First-principles data

## fcc gold(111)/cubic SrPd2(111) interface
r2SCAN+rVV10 results
ideal work of separation (W_sep): 2.34 J m⁻²
shortest film–substrate distance: 2.73 Å
contact potential difference Φ(Au) − Φ(SrPd2): 2.55 eV

## monoclinic arsenic triselenide (010)/chalcopyrite magnesium germanium arsenide (001) interface
r2SCAN+rVV10 results
ideal work of separation (W_sep): 0.65 J m⁻²
shortest film–substrate distance: 2.40 Å
interface dipole Δ: 0.32 eV

## cubic barium zirconate (100)/matlockite-type lead fluorobromide (001) interface
r2SCAN+rVV10 results
ideal work of separation (W_sep): 0.500 J m⁻²
shortest film–substrate distance: 3.01 Å
interface dipole Δ: 0.494 eV

## P-6m2 NbN(10-10) on Fm-3m TiC(100)
r2SCAN+rVV10 results
ideal work of separation (W_sep): 1.03 J m⁻²
shortest film–substrate distance: 1.41 Å
contact potential difference Φ(NbN) − Φ(TiC): 1.07 eV

## cubic SiGe(110)/tetragonal copper indium sulfide (110) interface
r2SCAN+rVV10 results
ideal work of adhesion: 1.97 J m⁻²
shortest cross-interface distance d_min: 2.23 Å
interface dipole Δ: 0.24 eV

## trigonal erbium oxyselenide (01-11)/tetragonal tin dioxide (101) interface
r2SCAN+rVV10 results
ideal work of separation (W_sep): 1.92 J m⁻²
shortest film–substrate distance: 2.09 Å
interface dipole Δ: -1.18 eV

## cubic iridium(111)/cubic K2Pt(111) interface
r2SCAN+rVV10 results
remark: this method failed a lab check: work of separation
ideal work of separation (W_sep): 1.75 J m⁻²

## tetragonal tin dioxide (100)/rhombohedral iron borate (10-11) interface
r2SCAN+rVV10 results
ideal work of separation (W_sep): 1.33 J m⁻²
shortest film–substrate distance: 1.43 Å
interface dipole Δ: 0.522 eV